Computed values

Calculations on monoclinic TiSiO4 in P21/c with DFT (PBEsol) yield a direction-averaged optical dielectric constant of 5.932 and a static refractive index n(0) averaged over directions of 2.436.
Calculations on Y6FeTe2 in P-62m with DFT (PBE) yield a site magnetic moment (max.) of 1.60 μ_B, a saturation magnetic polarisation Js of 0.03 T, an unsigned degree of spin polarisation at EF of 15 % and an energy of the lowest non-ferromagnetic order relative to the ferromagnetic state of 14 meV per magnetic atom.